Task: estimate the r2SCAN result for U3Si2C2 in I4/mmm.
Answer: total magnetic moment per atom 0.72 μ_B/atom

Task: estimate the r²SCAN+rVV10 result for In3AuTe5 in P1.
Answer: total magnetic moment per atom 0.00 μ_B/atom